Calculated properties

| Compound | Symmetry | Case | Method | Result |
|---|---|---|---|---|
| CmSbSe | P4/nmm, #129 | - | r²SCAN+rVV10 | electric field gradient Vzz at Sb -41.6 ×10²¹ V/m²; EFG asymmetry parameter η at the Sb site 0.00; size of the Sb NMR quadrupolar coupling CQ 546 MHz; highest pure quadrupole resonance frequency of antimony 164 MHz; electric field gradient Vzz at Se -5.59 ×10²¹ V/m²; EFG asymmetry parameter η at the Se site 0.02 |
| SrPd2 (111)/LaCd (111) | - | - | r²SCAN+rVV10 | W_sep 2.68 J m-2; d_min (film–substrate) 2.92 Å; contact potential difference Φ(film) − Φ(substrate) 0.42 eV |
| magnesium cadmium zinc selenide (MgCd2ZnSe4) | I-4, #82 | Cd vacancy defect, 2c (0, 0.5, 0.25) | r²SCAN+rVV10 with HSE06 band edges | zero-phonon line energy E_ZPL for capture of an electron by the defect with charge -1 0.94 eV; reorganisation energy λ for electron capture by a centre of charge -1 0.48 eV; mean phonon energy Eph for capture of an electron by the -1 charge state 20 meV; lower-bound estimate of the Huang–Rhys parameter S for electron trapping in charge state -1 24.5; classical electron capture barrier ΔEb (initial charge -1) 0.11 eV; emission peak energy for radiative electron capture in charge state -1 0.46 eV |
| W3Nb intermetallic | Ama2, #40 | - | PBEsol | ΔEf 0.07 eV/atom |
| HfTiAs2 | P-6m2 | - | r²SCAN | size of the Ti NMR quadrupolar coupling CQ 11.7 MHz; highest pure quadrupole resonance frequency of titanium 2.50 MHz |
| lithium magnesium zinc nitride (Li2MgZnN2) | R3m, #160 | - | HSE06 | calculated bandgap energy 2.56 eV |
| Mg3InSn4 intermetallic | Pmmm, #47 | - | PET-MAD-S 1.6 (machine-learned potential) | shear modulus (VRH average) 10.35 GPa; aggregate Young's modulus Y (VRH) 28.82 GPa; polycrystalline Poisson's ratio ν (Hill average) 0.392; polycrystalline longitudinal elastic wave velocity vl 3.190 km s⁻¹; polycrystalline shear wave velocity 1.343 km s⁻¹; Debye temperature derived from elastic moduli 156.8 K |
| HfZrGa6 intermetallic | P4/mmm, #123 | neutral Ga vacancy defect (next to 8 Ga, 2 Hf and 2 Zr), 32 atoms per supercell | r²SCAN | mean outward NN displacement Δr around the defect -0.054 Å; maximum host-atom displacement 0.123 Å |